First-principles data

Formula & Symmetry & System & Method & Result \\
\hline
TlTiSnCl6 & C2/c, No. 15 & - & r²SCAN+U+rVV10 & zz component of the Tl electric-field-gradient tensor in its principal axis system 7.86 ×10²¹ V/m²; EFG asymmetry (Tl) 0.69; zz component of the Ti electric-field-gradient tensor in its principal axis system 6.00 ×10²¹ V/m²; EFG asymmetry (Ti) 0.03; unsigned quadrupole coupling constant (QCC) of Ti 35.8 MHz; highest pure quadrupole resonance frequency of titanium 7.67 MHz \\
chalcopyrite CuAlTe2 & - & Si at the Al position, in the growth regime where the defect forms most readily & r²SCAN+rVV10 with HSE06 band edges & defect formation energy ΔHD,q (q = +1, EF = EV) -0.04 eV; defect formation energy ΔHD,q (q = 0, EF = EV) 1.19 eV; defect formation energy ΔHD,q (q = -1, EF = EV) 2.45 eV; defect formation energy ΔHD,q (q = -2, EF = EV) 4.80 eV; defect formation energy ΔHD,q (q = -3, EF = EV) 7.32 eV \\
CrXeF6 & P21/c, No. 14 & - & r²SCAN+U+rVV10 & energy above the ground-state hull 4 meV atom⁻¹; calculated density 3.79 g/cm³; ΔEf with SOC -1.888 eV per atom \\
PbZrS3 & Pnma, No. 62 & - & r2SCAN & ε∞ 7.95; lattice contribution to the static dielectric constant 18.5; real part of the refractive index 2.82; birefringence 0.295; sub-bandgap reflectance 0.227; electronic polarizability volume 20.5 Å³ per formula unit \\
LiNbO2 & R3m & - & r2SCAN & elastic shear modulus 83.3 GPa; Young's modulus (Y) 213 GPa; Poisson's ratio (μ) 0.28; calculated density 5.69 g/cm³; bulk modulus 155 GPa; universal elastic anisotropy (AU) 5.4 \\
Sc4PdIn12 & Im-3m & - & r2SCAN & bare Drude plasma energy 3.03 eV; lowest plasmon frequency 12.24 eV; plasmonic FOM (−Re ε/Im ε) at 633 nm 0.24; solar absorptance at zero transmittance 34 %; daylight transmittance of a 10 nm film 17 %; interband ε2 averaged over 800–2500 nm 57 \\
ZnO & - & defect pair of Mg at the Zn position and S at the O position & r2SCAN & (2+/0) level relative to the valence band maximum -0.88 eV \\
VCoNiZn & F-43m, No. 216 & - & r2SCAN & density of states at the Fermi level 0.26 per eV per atom \\